Computed values

According to HSE06+SOC, free carriers (electrons) in Al₂BaGeS₆ (P1) has a Seebeck coefficient at 600 K (doping 1e+18 per cm³) of -709 μV/K, a Seebeck coefficient at 600 K (doping 1e+19 per cm³) of -511 μV/K, a Seebeck coefficient at 600 K (doping 1e+20 per cm³) of -315 μV/K and a Seebeck coefficient at 600 K (doping 1e+21 per cm³) of -128 μV/K.

At the r2SCAN+SOC level, free carriers (electrons) in sodium thiocyanate (Pnma) shows a Seebeck coefficient at 600 K (doping 1e+18 per cm³) of -749 μV/K, a Seebeck coefficient at 600 K (doping 1e+19 per cm³) of -551 μV/K, a Seebeck coefficient at 600 K (doping 1e+20 per cm³) of -354 μV/K and a Seebeck coefficient at 600 K (doping 1e+21 per cm³) of -169 μV/K.

At the r2SCAN+SOC level, holes in the valence band of B₄BaO₁₂Sb₂ (C2/c) (remark: The holes are so heavy that they may hop rather than move in bands, which the calculation assumes) shows a Seebeck coefficient at 600 K (doping 1e+18 per cm³) of 765 μV/K, a Seebeck coefficient at 600 K (doping 1e+19 per cm³) of 567 μV/K, a Seebeck coefficient at 600 K (doping 1e+20 per cm³) of 369 μV/K and a Seebeck coefficient at 600 K (doping 1e+21 per cm³) of 176 μV/K.

At the r2SCAN+SOC level, holes in VFeRuAl (F-43m) (remark: The undoped crystal's own electrons and holes change the coefficient by 10 μV/K or more up to 10²⁰ per cm³ at 300 K, up to 10²¹ at 600 K and up to 10²¹ at 900 K, and the second set's often at heavier doping and lower temperature too. Those values, of which some even have their sign reversed, hang on the overlap, and on giving electrons and holes the same relaxation time. HSE06 gives these bands a gap of 0.71 eV) shows a Seebeck coefficient at 600 K (doping 1e+18 per cm³) of -8 μV/K, a Seebeck coefficient at 600 K (doping 1e+19 per cm³) of -7 μV/K, a Seebeck coefficient at 600 K (doping 1e+20 per cm³) of 7 μV/K and a Seebeck coefficient at 600 K (doping 1e+21 per cm³) of 71 μV/K.

At the HSE06+SOC level, holes in the valence band of GeHfPt (Pnma) shows a Seebeck coefficient at 600 K (doping 1e+18 per cm³) of -14 μV/K, a Seebeck coefficient at 600 K (doping 1e+19 per cm³) of -12 μV/K, a Seebeck coefficient at 600 K (doping 1e+20 per cm³) of 16 μV/K and a Seebeck coefficient at 600 K (doping 1e+21 per cm³) of 66 μV/K.

At the HSE06+SOC level, free carriers (electrons) in Ba₃N₂O₁₂Si₆ (P3̄) shows a Seebeck coefficient at 600 K (doping 1e+18 per cm³) of -491 μV/K, a Seebeck coefficient at 600 K (doping 1e+19 per cm³) of -296 μV/K and a Seebeck coefficient at 600 K (doping 1e+20 per cm³) of -123 μV/K.

According to HSE06+SOC, holes in the valence band of BaS₃Te (Pnma) has a Seebeck coefficient at 600 K (doping 1e+18 per cm³) of 706 μV/K, a Seebeck coefficient at 600 K (doping 1e+19 per cm³) of 508 μV/K, a Seebeck coefficient at 600 K (doping 1e+20 per cm³) of 312 μV/K and a Seebeck coefficient at 600 K (doping 1e+21 per cm³) of 131 μV/K.

At the r2SCAN+SOC level, holes in Na3Al(HPO4)(PO4)(OH) (C2/m) (remark: The holes are so heavy that they may hop rather than move in bands, which the calculation assumes) shows a Seebeck coefficient at 600 K (doping 1e+18 per cm³) of 762 μV/K, a Seebeck coefficient at 600 K (doping 1e+19 per cm³) of 564 μV/K, a Seebeck coefficient at 600 K (doping 1e+20 per cm³) of 364 μV/K and a Seebeck coefficient at 600 K (doping 1e+21 per cm³) of 158 μV/K.

According to HSE06+SOC, free carriers (electrons) in silver metagermanate (P2₁2₁2₁) has a Seebeck coefficient at 600 K (doping 1e+18 per cm³) of -464 μV/K, a Seebeck coefficient at 600 K (doping 1e+19 per cm³) of -270 μV/K and a Seebeck coefficient at 600 K (doping 1e+20 per cm³) of -103 μV/K.

At the r2SCAN+SOC level, holes in the valence band of AlCuSeTe (I2₁2₁2₁) (remark: The undoped crystal's own electrons and holes change the coefficient by 10 μV/K or more up to 10¹⁸ per cm³ at 900 K, and the second set's often at heavier doping and lower temperature too. Those values hang on the gap, and on giving electrons and holes the same relaxation time. r2SCAN usually makes a gap too narrow. HSE06 gives these bands a gap of 1.70 eV) shows a Seebeck coefficient at 600 K (doping 1e+18 per cm³) of 641 μV/K, a Seebeck coefficient at 600 K (doping 1e+19 per cm³) of 444 μV/K, a Seebeck coefficient at 600 K (doping 1e+20 per cm³) of 261 μV/K and a Seebeck coefficient at 600 K (doping 1e+21 per cm³) of 131 μV/K.

According to HSE06+SOC, electrons in SrAg6F8 (R-3) has a Seebeck coefficient at 600 K (doping 1e+18 per cm³) of -525 μV/K, a Seebeck coefficient at 600 K (doping 1e+19 per cm³) of -328 μV/K and a Seebeck coefficient at 600 K (doping 1e+20 per cm³) of -148 μV/K.

According to r2SCAN+SOC, holes in the valence band of F₆Hg₃S₂Si (P3̄m1) has a Seebeck coefficient at 600 K (doping 1e+18 per cm³) of 819 μV/K, a Seebeck coefficient at 600 K (doping 1e+19 per cm³) of 620 μV/K, a Seebeck coefficient at 600 K (doping 1e+20 per cm³) of 422 μV/K and a Seebeck coefficient at 600 K (doping 1e+21 per cm³) of 227 μV/K.